Computed values

With r2SCAN, we obtain for AgPd2Zn (Fm-3m, #225) (starting from the I4/mmm structure) a C44 of 59.02 GPa, an energy relative to the Fm-3m phase of 0.12 meV atom⁻¹ and a Hill-averaged Poisson ratio of 0.417.
Calculations on negative charge carriers (e⁻) in ordered Rb0.5Li0.5Br (Cmcm, #63) with r2SCAN + spin-orbit coupling yield a Seebeck coefficient S at T = 300 K and doping concentration 1e+18 cm⁻³ of -370 μV K⁻¹, a Seebeck coefficient S at T = 300 K and doping concentration 1e+19 cm⁻³ of -183 μV K⁻¹ and a Seebeck coefficient S at T = 300 K and doping concentration 1e+20 cm⁻³ of -54 μV K⁻¹.
Calculations on TiIrCuZn (I-4m2) with r2SCAN yield an imaginary dielectric function ε_2 (interband only) at 0.5 eV of 46, an imaginary dielectric function ε_2 (interband only) at 0.75 eV of 41, an imaginary dielectric function ε_2 (interband only) at 1 eV of 32, an imaginary dielectric function ε_2 (interband only) at 1.25 eV of 33, an imaginary dielectric function ε_2 (interband only) at 1.5 eV of 35 and an imaginary dielectric function ε_2 (interband only) at 2 eV of 27.
With r2SCAN, we obtain for VCoRh2 (P4/mmm, #123) a magnetic Curie temperature of 784 K, a magnetic transition temperature from mean-field theory (MFT) of 1010 K and a width of the magnon spectrum of 730 meV.
With r2SCAN, we obtain for Ba4PtCu3 (Pmm2, #25) a width of the photon-energy range with hyperbolic dispersion of 0.00 eV and an average interband dielectric loss factor ε″ over the 800–2500 nm band of 20.
Calculations on YBiCr2O6 (R3, #146) with r2SCAN+U yield a distance between the nearest chromium and oxygen atoms of 1.97 Å, a distance between the nearest yttrium and oxygen atoms of 2.27 Å and a distance between the nearest bismuth and oxygen atoms of 2.36 Å.
With r2SCAN+rVV10, we obtain for C6H3Ag2ClO4S (P21/c) an energy above the hull (EAH) of 324 meV atom⁻¹, an atomization energy per atom of 4.79 eV/atom and a theoretical density of 3.43 g/cm³.
With PBEsol, we obtain for Mo3RuIrPt (Amm2, #38) a density of states within about 0.4 eV of the Fermi energy of 0.777 states/eV per atom.
With r2SCAN+rVV10, we obtain for a film of P63/mmc YCuO2(10-10) on Pnma GeS(100) an ideal work of separation of 0.518 J/m^2, a shortest interatomic distance across the interface of 2.09 Å and an interface dipole barrier of -0.331 eV.
Calculations on the (100) surface of Y2HfO5 (Cmcm) (ending in Y2HfO5 over Y2HfO5) with r2SCAN yield an E − E_VBM of occupied surface states of 0.34 eV, an unoccupied surface-state position below the conduction band edge of 0.43 eV and a directionally averaged tensile surface stress of 1.3 N/m.
With r2SCAN, we obtain for Hf2Pb (I4/mmm, #139) a softest optical mode frequency at q = 0 (negative if unstable) of 119.8 1/cm.
With r2SCAN+U, we obtain for UNp2O6 (Immm, #71) a distance between the nearest neptunium and oxygen atoms of 2.35 Å and a distance between the nearest uranium and oxygen atoms of 2.36 Å.
Calculations on C4H24Cl2N8NiO8Te4 (P-1, #2) with MGGAC yield a largest single-site spin moment (m_max) of 0.986 Bohr magnetons.
Calculations on antiperovskite Mn3ZnN (Pm-3m) with r2SCAN yield a unit cell dimension a of 3.956 Å, a theoretical density of 6.549 g/cm³ and a mean nearest-neighbour (NN) spacing of 2.142 Å. As measured, it has a = 3.9 Å (cubic, 298 K).
Calculations on La2NiIrO6 (P-1, #2) with HSE06 yield a max. abs. magnetic moment per Ni atom (within atomic spheres) of 1.69 Bohr magnetons and a max. abs. magnetic moment per Ir atom (within atomic spheres) of 0.51 Bohr magnetons.
Calculations on La6TaO12 (21-31) (R-3, #148) with r2SCAN yield a VBM depth below vacuum of 5.33 eV.
With r2SCAN, we obtain for Gd3Al4CmO12 (Pm) a gadolinium 5d occupation number per atom of 1.2, a centre of gravity of the occupied Gd 5d states with respect to the top of the valence band of -3.40 eV, a gadolinium 4f occupation number per atom of 7.1, a centre of gravity of the occupied Gd 4f states with respect to the top of the valence band of -3.14 eV, an aluminum 3p occupation number per atom of 0.7 and a centre of gravity of the occupied Al 3p states with respect to the top of the valence band of -4.60 eV.
With HSE06, we obtain for In5Al2P4As3 (R3m, #160) (at the lattice parameters of Ga5Al2P4As3) a theoretical E_gap of 1.36 eV.
Calculations on EuBi2O4I (P4/mmm, #123) (T = 300 K) with r2SCAN yield a phonon thermal conductivity (κ_ph) of 6.5 W m⁻¹ K⁻¹, an isotopically pure lattice thermal conductivity of 6.5 W m⁻¹ K⁻¹, a polycrystalline lattice thermal conductivity (100 nm grain size) of 4.9 W m⁻¹ K⁻¹, a thermal diffusivity α (lattice only) of 3.4 mm²/s, an isochoric heat capacity per unit volume of 1.91 MJ/(m³ K) and a specific-heat-weighted anharmonic phonon linewidth in percent of frequency of 2.5.
Calculations on p-type carriers in BaGe2P2 (P42mc, #105) with HSE06 + spin-orbit coupling yield a maximum power factor divided by relaxation time at 300 K of 4.9 ×10¹⁰ W/(m K² s) and a maximum power factor divided by relaxation time at 900 K of 18 ×10¹⁰ W/(m K² s).
Calculations on C10H10Cl6N2Os (Ibam, #72) with r2SCAN+rVV10 yield a carbon 2p occupation number per atom of 2.5, a centre of gravity of the occupied C 2p states with respect to the top of the valence band of -6.31 eV, a chlorine 3p occupation number per atom of 5.4 and a centre of gravity of the occupied Cl 3p states with respect to the top of the valence band of -3.16 eV.
With r2SCAN with HSE06 band edges, we obtain for Al on Ge's site in K2Ge(IO3)6 (R-3) a number of unpaired electrons (q = +2) of 1, a number of unpaired electrons (q = +1) of 0.00, a number of unpaired electrons (q = 0) of 1 and a number of unpaired electrons (q = -1) of 0.00.
With PBEsol, we obtain for ordered ScTa0.25Nb0.75O4 (Pmm2, #25) an optical dielectric constant of 5.64, a lowest optical phonon frequency at Γ of 57 1/cm, a max. Gamma-point phonon frequency (incl. LO/TO splitting) of 817 1/cm and an average polar-mode frequency ⟨ω⟩ of 121 1/cm.
Calculations on PdCr2O6 (P42/mnm) with r2SCAN+U yield an enthalpy of formation of -1.55 eV/atom.